DFT results

When the monoclinic barium azide (101) surface in P21/m (2 N termination above N, from the bulk band edges) is calculated with DFT-r2SCAN, the surface electron affinity χ is 2.63 eV.
We ran HSE06+BSE on trigonal Y2CN2O2 in P-3m1 (lattice fixed to that of Lu2CN2O2) and found that its E_B of the lowest-lying direct exciton is 0.710 eV and its n_BSE(589 nm) is 2.108.
When C2H6O2 in P212121 is calculated with LC-ωPBE, the calculated bandgap is 13.27 eV.
When RuAl2 in I4/mmm (+2.25% uniaxial strain along [001], other dimensions held) is calculated with AM05+SOC (remark: without LO-TO splitting), the highest phonon wavenumber at q = 0 (without LO–TO splitting) is 435 cm⁻¹.
When monoclinic C7H8S in P21 (under 4 GPa) is calculated with rMS-RPBEl (remark: doubtful), the conduction-band effective mass is 1.30 m_e.
We ran r2SCAN+rVV10 on monoclinic Tl2TbDyS4 in P2/m (remark: 4f levels left out) and found that its convex hull distance ΔE_hull is 0.0 meV per atom, its ρ is 6.92 g cm⁻³ and its SOC-corrected formation energy is -1.700 eV per atom.
When tetragonal ScRhIrSi2 in I-4m2 is calculated with DFT-r2SCAN, the reflectivity at 450 nm is 42 %, the reflectivity at 550 nm is 51 %, the reflectivity at 633 nm is 52 % and the reflectivity at 650 nm is 53 %.
We ran r2SCAN+rVV10 on triclinic (C6H8N2)(C6Br2F4) in P-1 and found that its electron effective mass at 15° from the a axis is 1.7 m_e and its effective mass of electrons (16° from the normal to the a–c plane) is 2.5 m_e.
When tetragonal CuMg6ZnO8 in P4/mmm is calculated with r2SCAN+U, the abs(C_Q) for Zn is 2.94 MHz and the highest nuclear quadrupole resonance frequency of zinc is 0.869 MHz.
When tetragonal Ta3Zn in P4/mmm is calculated with DFT-r2SCAN, the average Bader volume per Ta atom is 17.4 Å^3 and the average Bader volume per Zn atom is 15.6 Å^3.
When orthorhombic CsPrMo2O8 in Pccm is calculated with DFT-r2SCAN (remark: elastically unstable), the elastic stiffness constant C44 is -1.1 GPa, the elastic stiffness constant C55 is 30.4 GPa and the elastic stiffness constant C66 is 12.6 GPa.
We ran PET-OMAD-S (machine-learned potential) on orthorhombic TaW2Mo in Immm (under 8 GPa) (remark: without LO-TO splitting) and found that its highest phonon wavenumber at q = 0 (without LO–TO splitting) is 262 cm⁻¹.